DFT results

compound & symmetry & functional & result \\
\hline
AuBaSb3 & P2_1/m, No. 11 & r²SCAN+rVV10 & unit cell volume 292.5 Å³; number of formula units Z 2 \\
W4Se7Te & Cm & PBE+D3(BJ) & unit cell volume (24 atoms) 490.6 Å³ \\
AgBi4Pd8Y3 & I4/mmm, No. 139 & PBEsol & unit cell volume 633.8 Å³; number of formula units Z 2 \\
C6MgN6O6Sr2 & R-3, No. 148 & HSE06 & unit cell volume (hexagonal axes, 63 atoms) 676.6 Å³ \\
H2W & Fm-3m, No. 225 & r2SCAN & unit cell volume (Z = 4) 84.72 Å³ \\
AlO3Y & Cm, No. 8 & MACE-MPA-0 (machine-learned potential) & unit cell volume 253.5 Å³; number of atoms in the cell 20; volume per atom 12.68 Å³ \\
AlTa2Ti3W6 & Imm2, No. 44 & r²SCAN+SOC & unit cell volume (24 atoms) 391.2 Å³; volume per atom 16.30 Å³ \\
CaCr2Bi2 & Pmma & r2SCAN & unit cell volume (80 atoms) 1903 Å³ \\